Simulation summary

| compound | space group | functional | result |
|---|---|---|---|
| VSe2 | C2/m | r2SCAN+rVV10 | vanadium 3d density of states at the Fermi energy per eV per vanadium atom 0.93; selenium 4p density of states at the Fermi energy per eV per selenium atom 0.18 |
| NiAuZn<sub>2</sub> | I4/mmm, no. 139 | DFT-r2SCAN | bare Drude plasma energy 7.33 eV; lowest of the three principal unscreened plasma energies 6.31 eV; lowest-energy plasmon 12.32 eV; quasi-static Q<sub>LSPR</sub> (−ε<sub>1</sub>/ε<sub>2</sub>) at 633 nm 0.40; opaque-surface solar absorptance α<sub>sol</sub> 34 %; fraction of daylight transmitted by a 10-nm-thick film 34 % |